First-principles data

Within r2SCAN+rVV10 with HSE06 band edges, a F-for-Se substitution in YSbSe$_{3}$ (space group P2$_{1}$/m) (site 2e at 0.1 0.25 0.66, in the growth that favours it most) is found to have a ΔE$_{f}$(q = +1) with the Fermi energy at the VBM of 0.48 eV, a ΔE$_{f}$(q = 0) with the Fermi energy at the VBM of 1.27 eV and a ΔE$_{f}$(q = -1) with the Fermi energy at the VBM of 2.46 eV.
Within r2SCAN+rVV10 with HSE06 band edges, an In-for-Cd substitution in Cd$_{3}$BeTe$_{4}$ (space group P$\bar{4}$3m) (in the growth that favours it most) is found to have a ΔE$_{f}$(q = +1) with the Fermi energy at the VBM of -0.81 eV and a ΔE$_{f}$(q = -1) with the Fermi energy at the VBM of 2.78 eV.
I on Te's site in InSiTe (space group R-3m) (in the growth that favours it most) was studied in r2SCAN+rVV10 with HSE06 band edges, where its ΔE$_{f}$(q = +1) with the Fermi energy at the VBM equals 0.19 eV, its ΔE$_{f}$(q = 0) with the Fermi energy at the VBM equals 1.08 eV and its ΔE$_{f}$(q = -1) with the Fermi energy at the VBM equals 2.31 eV.
Within r2SCAN with HSE06 band edges, a vacant Se site in Zn$_{5}$TeSe$_{4}$ (space group I$\bar{4}$m2) (site 4f at 0 0.5 0.65, in the growth that favours it most) (remark: further charges may be stable) is found to have a ΔE$_{f}$(q = +2) with the Fermi energy at the VBM of 0.01 eV and a ΔE$_{f}$(q = 0) with the Fermi energy at the VBM of 2.12 eV.
Within r2SCAN+rVV10 with HSE06 band edges, interstitial Se in MgAl$_{2}$Se$_{4}$ (space group R$\bar{3}$m) (in the growth that favours it most) (remark: further charges may be stable) is found to have a ΔE$_{f}$(q = 0) with the Fermi energy at the VBM of 1.68 eV and a ΔE$_{f}$(q = -2) with the Fermi energy at the VBM of 4.75 eV.
Within r2SCAN with HSE06 band edges, Br on S's site in Li4P2S6 (space group P-3m1) (site 6i at 0.23 0.77 0.24, in the growth that favours it most) is found to have a ΔE$_{f}$(q = +1) with the Fermi energy at the VBM of -0.24 eV, a ΔE$_{f}$(q = 0) with the Fermi energy at the VBM of 1.69 eV and a ΔE$_{f}$(q = -1) with the Fermi energy at the VBM of 4.02 eV.
A N-for-O substitution in Zn$_{4}$B$_{6}$O$_{13}$ (space group I$\bar{4}$3m) (site 2a at 0 0 0, in the growth that favours it most) was studied in r2SCAN with HSE06 band edges, where its ΔE$_{f}$(q = 0) with the Fermi energy at the VBM equals 2.10 eV and its ΔE$_{f}$(q = -1) with the Fermi energy at the VBM equals 4.12 eV.
Within r2SCAN+rVV10 with HSE06 band edges, a Cl-for-Te substitution in zinc telluride (in the growth that favours it most) (remark: further charges may be stable) is found to have a ΔE$_{f}$(q = +1) with the Fermi energy at the VBM of 0.00 eV, a ΔE$_{f}$(q = 0) with the Fermi energy at the VBM of 2.14 eV and a ΔE$_{f}$(q = -1) with the Fermi energy at the VBM of 3.34 eV.
Within r2SCAN with HSE06 band edges, a Sn-for-Bi substitution in LuBi$_{3}$O$_{6}$ (space group R$\bar{3}$) (in the growth that favours it most) is found to have a ΔE$_{f}$(q = -1) with the Fermi energy at the VBM of 3.37 eV.
A Cu-for-Mg substitution in magnesium selenite (space group Pnma) (in the growth that favours it most) was studied in r2SCAN with HSE06 band edges, where its ΔE$_{f}$(q = -1) with the Fermi energy at the VBM equals 3.30 eV and its ΔE$_{f}$(q = -3) with the Fermi energy at the VBM equals 15.24 eV.
A C-for-N substitution in h-boron nitride (space group P6$_{3}$/mmc) (in the growth that favours it most) was studied in r2SCAN+rVV10 with HSE06 band edges (remark: further charges may be stable), where its ΔE$_{f}$(q = 0) with the Fermi energy at the VBM equals 1.78 eV and its ΔE$_{f}$(q = -1) with the Fermi energy at the VBM equals 4.32 eV.
Within r2SCAN+rVV10 with HSE06 band edges, a vacant Se site in Cd$_{4}$Te$_{3}$Se (space group Pmm2) (in the growth that favours it most) (remark: further charges may be stable) is found to have a ΔE$_{f}$(q = +2) with the Fermi energy at the VBM of 0.12 eV, a ΔE$_{f}$(q = +1) with the Fermi energy at the VBM of 1.24 eV and a ΔE$_{f}$(q = 0) with the Fermi energy at the VBM of 1.39 eV.
Within r2SCAN with HSE06 band edges, a F-for-Se substitution in SrCuScSe$_{2}$S (space group Cmcm) (in the growth that favours it most) is found to have a ΔE$_{f}$(q = +1) with the Fermi energy at the VBM of 0.68 eV, a ΔE$_{f}$(q = 0) with the Fermi energy at the VBM of 2.27 eV and a ΔE$_{f}$(q = -1) with the Fermi energy at the VBM of 4.59 eV.
A Mg-for-Cu substitution in NaLi$_{2}$CuBr$_{4}$ (space group I$\bar{4}$2m) (in equilibrium with the phases into which the crystal would decompose) was studied in r2SCAN+rVV10 with HSE06 band edges (remark: further charges may be stable), where its ΔE$_{f}$(q = +1) with the Fermi energy at the VBM equals -0.17 eV and its ΔE$_{f}$(q = -1) with the Fermi energy at the VBM equals 7.17 eV.
A vacant F site in Ag$_{3}$HfF$_{7}$ (space group Cm) (site 4b at 0.36 0.19 0.86, in the growth that favours it most) was studied in r2SCAN with HSE06 band edges (remark: further charges may be stable), where its ΔE$_{f}$(q = +1) with the Fermi energy at the VBM equals -1.05 eV.
Within r2SCAN with HSE06 band edges, Mg on Ti's site in BaMg3TiN4 (space group Cm) (in the growth that favours it most) (remark: further charges may be stable) is found to have a ΔE$_{f}$(q = -1) with the Fermi energy at the VBM of 3.00 eV and a ΔE$_{f}$(q = -2) with the Fermi energy at the VBM of 4.05 eV.